formula, symmetry, functional, result
KIO4, I41/a, B3LYP, volume of the unit cell (24 atoms) 441.8 Å³; volume per atom 18.41 Å³
CuYSn intermetallic, "P6₃mc, No. 186", HSE, volume of the unit cell 129.9 Å³; number of atoms in the cell 6
Pd₄AuCuSn₂ intermetallic, "Amm2, No. 38", r²SCAN, volume of the unit cell 258.6 Å³; number of atoms in the cell 16
TaTiN (tantalum titanium nitride), "P4/nmm, No. 129", LAK, volume of the unit cell (Z = 2) 78.45 Å³
LaIr, P63/mmc, r²SCAN, volume of the unit cell (Z = 2) 100.3 Å³; volume per atom 25.08 Å³
Li2H6SO3, Amm2, HSE06+D3, volume of the unit cell (Z = 2) 214.3 Å³
Cd₂ZnTe₃ (cadmium zinc telluride), "P4₂/mmc, No. 131", r2SCAN+rVV10, volume of the unit cell 487.0 Å³; number of atoms in the cell 12; volume per atom 40.58 Å³
alpha-cristobalite SiO₂, "P4₁2₁2, No. 92", GGA-PBE, volume of the unit cell 184.3 Å³; number of formula units Z 4